Computed values

K3PmEr2Te6 (C2/m) / r2SCAN+rVV10 / electron density of states mass: 1.4 m_e / effective density of conduction states at 300 K: 4e+19 per cm³ / distance to the next conduction band: 0.22 eV / hole mass: 0.52 m_e / hole density of states mass: 0.98 m_e / effective density of valence states at 300 K: 2.5e+19 per cm³
monoclinic SrAgKCl$_4$ (P2$_1$/m) / r2SCAN+rVV10 / electron density of states mass: 0.48 m_e / effective density of conduction states at 300 K: 8.3e+18 per cm³ / distance to the next conduction band: 1.43 eV / hole mass: 2.3 m_e / hole density of states mass: 6.1 m_e / effective density of valence states at 300 K: 3.8e+20 per cm³
NaNbO3 (Pnma) / r2SCAN / electron density of states mass: 1.6 m_e / effective density of conduction states at 300 K: 5.3e+19 per cm³ / distance to the next conduction band: 0.00 eV / hole mass: 4.3 m_e / hole density of states mass: 14 m_e / effective density of valence states at 300 K: 1.3e+21 per cm³
Ga2SbSe4 (P4/nnc) / r2SCAN+rVV10 / electron density of states mass: 0.93 m_e / effective density of conduction states at 300 K: 2.3e+19 per cm³ / distance to the next conduction band: 0.00 eV / hole mass: 2.0 m_e / hole density of states mass: 3.6 m_e / effective density of valence states at 300 K: 1.7e+20 per cm³
monoclinic UTl$_3$I$_2$F$_6$ (C2/m) / r2SCAN+U / electron density of states mass: 29 m_e / effective density of conduction states at 300 K: 3.9e+21 per cm³ / distance to the next conduction band of its spin: 0.00 eV / distance to the conduction bottom of the other spin: 0.05 eV / hole mass: 0.65 m_e / hole density of states mass: 0.88 m_e
CuNbO3 (P-1) / r2SCAN / electron density of states mass: 3.1 m_e / effective density of conduction states at 300 K: 1.4e+20 per cm³ / distance to the next conduction band: 0.49 eV / hole mass: 2.1 m_e / hole density of states mass: 5.0 m_e / effective density of valence states at 300 K: 2.8e+20 per cm³
monoclinic ErPrCs$_2$Se$_4$ (P2/m) / r2SCAN+rVV10 / electron density of states mass: 0.92 m_e / effective density of conduction states at 300 K: 2.2e+19 per cm³ / distance to the next conduction band: 0.00 eV / hole mass: 0.75 m_e / hole density of states mass: 1.4 m_e / effective density of valence states at 300 K: 4.1e+19 per cm³
tetragonal UPtBa$_2$S$_6$ (I4/m) / r2SCAN+rVV10 / electron density of states mass: 23 m_e / effective density of conduction states at 300 K: 2.7e+21 per cm³ / distance to the next conduction band: 0.12 eV / hole mass: 1.4 m_e / hole density of states mass: 7.9 m_e / effective density of valence states at 300 K: 5.6e+20 per cm³
C14H16O4Se (C2/c) / r2SCAN+rVV10 / electron density of states mass: 6.6 m_e / effective density of conduction states at 300 K: 4.2e+20 per cm³ / distance to the next conduction band: 0.01 eV / hole mass: 11 m_e / hole density of states mass: 12 m_e / effective density of valence states at 300 K: 1e+21 per cm³
MnC5O5I (Cmcm, No. 63) / r2SCAN+U+rVV10 / electron density of states mass: 2.4 m_e / effective density of conduction states at 300 K: 9.3e+19 per cm³ / distance to the next conduction band: 0.11 eV / hole mass: 10 m_e / hole density of states mass: 9.5 m_e / effective density of valence states at 300 K: 7.4e+20 per cm³
monoclinic BiNaP$_4$O$_{12}$ (P2$_1$/c) / r2SCAN / electron density of states mass: 1.2 m_e / effective density of conduction states at 300 K: 3.3e+19 per cm³ / distance to the next conduction band: 0.03 eV / hole mass: 16 m_e / hole density of states mass: 11 m_e / effective density of valence states at 300 K: 9.5e+20 per cm³
trigonal Rb$_3$H$_2$I (P$\bar{3}$m1) / r2SCAN+rVV10 / electron density of states mass: 0.85 m_e / effective density of conduction states at 300 K: 2e+19 per cm³ / distance to the next conduction band: 1.05 eV / hole mass: 2.8 m_e / hole density of states mass: 3.7 m_e / effective density of valence states at 300 K: 1.7e+20 per cm³